Calculated properties

We ran r2SCAN+U+rVV10 on Fe2PdCl8 (C2/m, #12) and found that its energy above hull is 76 meV/atom and its density is 2.90 g/cm³.
We ran r2SCAN+rVV10 on C8H8N2 (P212121) and found that its calculated least direct gap is 3.14 eV.
When Hf5CuPb3 (P63/mcm, #193) is calculated with r2SCAN meta-GGA, the permittivity at 633 nm (ε1) is 7.6 and the permittivity at 633 nm (ε2) is 17.
When an Y atom occupying a Ba lattice site (Y(Ba)) in beta-barium aluminum pentafluoride (4e (0.28, 0.23, 0.02)) is calculated with r2SCAN with HSE06 band edges, the zero phonon line (hole capture at charge 0) is 8.59 eV, the relaxation energy (hole capture at charge 0) is 1.77 eV, the mean phonon energy (hole capture at charge 0) is 50 meV, the classical barrier to nonradiative capture (hole capture at charge 0) is 6.54 eV, the emission peak if radiative (hole capture at charge 0) is 6.81 eV and the emission width at 300 K (hole capture at charge 0) is 0.81 eV.
We ran r2SCAN meta-GGA on BaSr2In (P4mm, #99) and found that its log moment slope with log volume is -0.18 and its hydrostatic bulk modulus is 15.8 GPa.
We ran r2SCAN meta-GGA on YBO2Te (Cmc21) and found that its bulk modulus is 44 GPa.
When half-Heusler HfRhSb (F-43m) is calculated with r2SCAN meta-GGA, the isochoric specific heat at 298 K is 0.177 J/(g K).
We ran r2SCAN meta-GGA on Ca2Ga2Si (C2/m, #12) and found that its nearest neighbours (Ga–Ga) is 2.38 Å, its nearest neighbours (Ga–Si) is 2.41 Å, its nearest neighbours (Ca–Ga) is 3.06 Å and its nearest neighbours (Ca–Si) is 3.11 Å.
We ran r2SCAN meta-GGA on MgFe9Ga2 (P-3m1, #164) and found that its volume is 12 Å³ per atom.
When a neutral Zn-site vacancy (V(Zn)) (site 6 of 7) in HgZn7S6Se2 (P3m1, #156) (supercell of 48 atoms) is calculated with HSE06 hybrid DFT (remark: doubtful: a missing or small moment may come from starting with too little spin, or none), the calculated widest gap near the Fermi level is 2.082 eV, the net spin moment of the cell is 0.000 μB and the largest spin moment on one atom is 0.000 μB.
We ran r2SCAN meta-GGA on a neutral Nb-on-Ge antisite defect (Nb(Ge)) in ZrNbCGe (P-3m1, #164) (pure-element reservoirs, 32-atom supercell) and found that its formation energy is 2.7 eV.
When MgPt2Si2 (C2/m, #12) is calculated with r2SCAN meta-GGA, the volume is 16 Å³ per atom.
When scandium zirconate (P1, #1) is calculated with r2SCAN meta-GGA (remark: signs depend on the cell's orientation), the Pockels coefficient (r63) is -0.15 pm/V, the Pockels coefficient (r53) is 0.12 pm/V, the Pockels coefficient (r62) is 0.11 pm/V, the Pockels coefficient (r13) is 0.10 pm/V, the Pockels coefficient (r23) is -0.08 pm/V and the Pockels coefficient (r61) is -0.07 pm/V.
When NaLiBe2Sb2 (P-3m1, #164) (+1.2% axial strain in the [11-20] direction) is calculated with DFT (PBEsol) (remark: without LO-TO splitting), the highest zone-center phonon frequency is 476 cm⁻¹.
When MgTi6S12 (C2/m) is calculated with r2SCAN meta-GGA, the states at the Fermi level is 0.48 per eV per atom.
When a random solid solution of Sr0.5Ba0.5WO4 (I41/a, #88) is calculated with r2SCAN meta-GGA, the volume is 16 Å³ per atom.
We ran r2SCAN+rVV10 on CsScGeSe3 (P21/m) and found that its mean electron effective mass is 0.44 electron masses.
When BeZnGe2As4 (I-42m, #121) is calculated with HSE06 + SOC, the undoped carriers of each sign (300 K) is 2.6e+15 per cm³, the undoped carriers of each sign (600 K) is 3.4e+17 per cm³ and the undoped carriers of each sign (900 K) is 2.5e+18 per cm³.
When Ba2Pd4BiAs3 (P-4m2, #115) is calculated with r2SCAN meta-GGA, the quadrupole coupling size (Bi) is 652 MHz and the highest NQR line (Bi) is 109 MHz.
We ran HSE06 hybrid DFT on the F–Ge complex (F(O)–Ge(Y)) in cubic yttrium sesquioxide (remark: shallow levels aren't counted) and found that its highest stable charge is 2 e.
We ran N12 on RhTeS2 (C2/m, #12) and found that its formation energy is -0.2 eV per atom.
When BeZn4S5 (I-4m2, #119) ((001) in-plane biaxial strain of +2.4%) is calculated with r2SCAN meta-GGA, the static dielectric constant is 9.
We ran r2SCAN+rVV10 with HSE06 band edges on cubic GaN (110) on YF3 (010) and found that its valence offset (film less substrate) is 4.59 eV and its conduction offset (film less substrate) is -2.72 eV.
When Ba2SmInSe5 (Cmc21, #36) is calculated with DFT (PBEsol), the formation energy is -1.6 eV per atom.